Computed values

AgInTe1.25Se0.75 (I-42d), random alloy by hybrid DFT (HSE06) -> calculated band-gap bowing 0.39 eV
PbSe0.622S0.378 (Fm-3m), random alloy by hybrid DFT (HSE06) -> calculated band-gap bowing -0.01 eV